First-principles data

Compound; Symmetry; Theory; Result
MnSiO3; Pbcn, no. 60; r2SCAN+U; "mean on site force constant (Mn) 148 N/m; mean on site force constant (Si) 724 N/m; mean on site force constant (O) 315 N/m"
LaSn; Cmcm, no. 63; DFT (r2SCAN); "mean on site force constant (La) 83 N/m; mean on site force constant (Sn) 77 N/m"
BaMg2S3; Immm, no. 71; DFT (r2SCAN); "mean on site force constant (Ba) 55 N/m; mean on site force constant (Mg) 94 N/m; mean on site force constant (S) 97 N/m"
Ga2AlSb3; I-4m2; r2SCAN+rVV10; "mean on site force constant (Ga) 130 N/m; mean on site force constant (Al) 138 N/m; mean on site force constant (Sb) 152 N/m"
Ag2SiSe3; P2_1/c, no. 14; DFT (r2SCAN); "mean on site force constant (Ag) 41 N/m; mean on site force constant (Si) 234 N/m; mean on site force constant (Se) 126 N/m"
GdCoGa2; Cmmm, no. 65; DFT (r2SCAN); "mean on site force constant (Gd) 80 N/m; mean on site force constant (Co) 132 N/m; mean on site force constant (Ga) 120 N/m"